First-principles data

compound & symmetry & theory & Δ$_{SC}$ (no 4f moments) [meV] & spread in the superconducting gap Δ (no 4f moments) [%] & London penetration depth in the absence of 4f moments [nm] & coherence length in the absence of 4f local moments [nm] & γ (with electron-phonon mass enhancement) [mJ/(K² mol of formula units)] & DOS at E$_{F}$ summed over both spin channels [per eV per atom] \\
\hline
Pd$_{3}$ErS$_{4}$ & Pm$\bar{3}$n, #223 & DFT (r2SCAN) & 0.33 & 35 & 98 & 110 & 17 & 0.58 \\